crystal	symmetry	case	theory	result
SnAl4Pt3La2	P-4m2	point defect Pb_{Sn}, 1 in 4	r2SCAN meta-GGA	density of electronic states g(E) within roughly 0.4 eV on either side of the Fermi level 0.551 states/eV per atom
MgPt2Zr	P42/mmc	-	MS1	density of electronic states g(E) within roughly 0.4 eV on either side of the Fermi level 0.568 states/eV per atom
Co2MnV	Fm-3m	-	r2SCAN meta-GGA	density of electronic states g(E) within roughly 0.4 eV on either side of the Fermi level 0.572 states/eV per atom; spin polarisation in the vicinity of the Fermi level 70.89 %; largest atomic spin magnetic moment 3.440 μB
ordered PtS0.25Se1.25Te0.5	P3m1	point defect As_{Se} (site 1 of 5), 1 in 15	r2SCAN+SOC	density of electronic states g(E) within roughly 0.4 eV on either side of the Fermi level 0.261 states/eV per atom